First-principles data

Q: What does r²SCAN give for Hf3VIn2C2 in P3m1?
A: The relative change in magnetic moment per unit volumetric strain, (dM/M)/(dV/V) is 4.01 and the bulk modulus (K) is 131 GPa.

Task: estimate the GGA-PBEsol result for SrThF6 in R-3 (remark: without LO-TO splitting).
Answer: highest Γ-point phonon frequency 558 1/cm

Task: estimate the r²SCAN result for TaV2Au2C2 in P63/mmc.
Answer: volume 13.0 Å3/atom

Q: What does r²SCAN give for Y3Mg4S8 in C2/m (remark: metallic, and in good metals electrons carry most of the heat)?
A: The Pugh's ratio B/G is 1.65, the speed of longitudinal sound waves is 6.48 km s⁻¹, the shear-wave speed c_s is 3.75 km s⁻¹, the average elastic wave velocity v_m is 4.17 km s⁻¹, the θ_D is 451 K and the glass limit of κ_lat is 1.0 W m-1 K-1.